α-AgI3O8, Sm on Ag's site, site 2b at 0.5 0 0.03
functional: r2SCAN with HSE06 band edges
remark: further charges may be stable; 4f levels left out
transition level (+2/0) above E_v: 1.92 eV
transition level (+2/0) below E_c: 1.81 eV

triclinic Ta2Li8O9 (No. 2), Li vacancy defect (VLi), Wyckoff position 2i (0.45, 0.12, 0.26)
functional: r2SCAN with HSE06 band edges
acceptor level (0/-1) above E_v: 1.63 eV
acceptor level (0/-1) below E_c: 3.94 eV